First-principles data

1. monoclinic La3CuSn3 [C2/m, monoclinic]: r2SCAN intraband plasma frequency 1.52 eV, rms band velocity at the Fermi level 2.43 ×10⁵ m/s, figure of merit ρ0λ 56.6 ×10⁻¹⁶ Ω m², minimum plasma frequency 1.26 eV, plasma frequency along the direction where it is highest 1.83 eV, product of bulk resistivity and mean free path (ρ0λ) along the optimal axis 40.0 ×10⁻¹⁶ Ω m²
2. hexagonal Sc5Ga3 [P6_3/mcm, hexagonal]: B3LYP magnetization M 0.00 μ_B/atom
3. rhombohedral Tl2Zr(BO3)2 [R-3m, rhombohedral]: r2SCAN+rVV10 elastic constant C11 221 GPa, elastic constant C12 77.8 GPa, elastic constant C13 39.8 GPa, elastic constant C33 47.7 GPa, elastic constant C44 9.8 GPa, elastic constant C14 -2.9 GPa
4. rock-salt lithium chloride, vacancy-mediated Li self-diffusion, 1- charge state: CCSD(T) embedded in RPA+ migration energy for a single jump over the shortest distance (3.61 Å) 0.43 eV
5. trigonal EuCd2P2 [P-3m1, trigonal], Cd_Eu + Eu_Cd antisite pair, charge: 0: r2SCAN defect formation energy E_form of a closely spaced antisite pair 2.24 eV
6. orthorhombic Ca11AlSb9 [Iba2, orthorhombic]: r2SCAN with spin–orbit coupling valence-band spin splitting 0.00 meV, conduction band spin-splitting energy 1 meV
7. tetragonal ordered Ta0.25Nb0.75Mn [P4/mmm, tetragonal]: r2SCAN atomic volume 14.2 Å³ per atom
8. In4Se3S2 [C2/m]: r2SCAN+rVV10 elastic constant C11 75.6 GPa, elastic constant C12 38.3 GPa, elastic constant C13 27.2 GPa, elastic constant C22 109 GPa, elastic constant C23 35.7 GPa, elastic constant C33 83.4 GPa
9. inverse perovskite Nd3SnN: r2SCAN+rVV10 tin electric field gradient (Vzz) 0.00 ×10²¹ V/m², nitrogen electric field gradient (Vzz) 0.00 ×10²¹ V/m²
10. rhombohedral Ca4Pd2AgAu [R-3m, rhombohedral]: r2SCAN (remark: metallic, and in good metals electrons carry most of the heat) B/G 2.39, P-wave velocity VP 3.65 km/s, shear wave velocity 1.89 km/s, average acoustic velocity 2.12 km/s, characteristic Debye temperature Θ 222 K, amorphous limit of the lattice thermal conductivity 0.51 W/m-K
11. NiAl1−xGax (x = 0.767) [Pm-3m, cubic], randomly substituted solid solution: r2SCAN formation energy -0.44 eV per atom
12. tetragonal NaAlGe [P4/nmm, tetragonal]: HSE06+D3 calculated band-gap energy 0.00 eV
13. tetragonal LaPrCu2O2S2 [P4mm, tetragonal]: HSE06 (remark: 4f levels left out) calculated band-gap energy 2.91 eV
14. orthorhombic Ni2RhPt3 [Cmmm, orthorhombic]: r2SCAN intraband plasma frequency 5.50 eV, rms band velocity at the Fermi level 3.93 ×10⁵ m/s, figure of merit ρ0λ 7.62 ×10⁻¹⁶ Ω m², minimum plasma frequency 5.27 eV, plasma frequency along the direction where it is highest 5.77 eV, product of bulk resistivity and mean free path (ρ0λ) along the optimal axis 7.33 ×10⁻¹⁶ Ω m²
15. Ba2Cu2ZrS5 [C2/m]: r2SCAN with spin–orbit coupling (remark: The undoped crystal's own electrons and holes change the coefficient by 10 μV/K or more up to 10¹⁹ per cm³ at 600 K and up to 10²⁰ at 900 K, and the second set's often at heavier doping and lower temperature too. Those values, of which some even have their sign reversed, hang on the gap, and on giving electrons and holes the same relaxation time. r2SCAN usually makes a gap too narrow. HSE06 gives these bands a gap of 0.95 eV) intrinsic Seebeck coefficient along the direction of highest electrical conductivity at 300 K -135 uV/K, intrinsic Seebeck coefficient along the direction of highest electrical conductivity at 600 K -172 uV/K, intrinsic Seebeck coefficient along the direction of highest electrical conductivity at 900 K -165 uV/K, thermopower S at 300 K (undoped, direction of second-highest electrical conductivity) -180 uV/K, thermopower S at 600 K (undoped, direction of second-highest electrical conductivity) 40 uV/K, thermopower S at 900 K (undoped, direction of second-highest electrical conductivity) 140 uV/K
16. In0.1875Al0.6875Ga0.125N/GaN, pseudomorphic on ZnO(0001): HSE06 with spin–orbit coupling (remark: this method failed a lab check: barrier for holes) ΔEv (In0.1875Al0.6875Ga0.125N relative to GaN) -0.368 eV
17. orthorhombic cesium manganate [Pnma, orthorhombic]: r2SCAN+U conduction-band density-of-states effective mass 4.0 m₀, conduction-band effective DOS at 300 K 2e+20 cm⁻³, energy separation to the next conduction band of the same spin 0.00 eV, spin splitting between the conduction band edges 0.89 eV, mh 9.0 m₀, hole density-of-states effective mass 7.6 m₀
18. orthorhombic Na2Cu3Se3 [Cmcm, orthorhombic]: r2SCAN+rVV10 magnetization M 0.00 μ_B/atom
19. CrAs [P63/mmc], (10-10) surface: r2SCAN vacuum work function 5.30 eV
20. orthorhombic TaFeSi [Pnma, orthorhombic]: r2SCAN bulk modulus 196 GPa
21. monoclinic C5H4IN2O2Rh [P2_1/c, monoclinic]: r2SCAN+rVV10 calculated minimum vertical gap between the valence and conduction bands 2.13 eV, calculated Eg^SOC 2.11 eV
22. WSi2(101)/TlAsS2(001) interface: r2SCAN+rVV10 (remark: this method failed a lab check: work of separation) ideal work of separation 1.19 J m⁻²
23. amorphous Si0.49Sr0.44Ti0.07O1.25N0.2: HSE06 (remark: a learned potential made the glass) calculated bandgap with tail states 3.900 eV
24. tetragonal Ba2Cu2CoO2S2 [I4/mmm, tetragonal], (101) surface, terminated by half a plane of Ba over O, from the bulk band edges: r2SCAN surface ionization potential 1.97 eV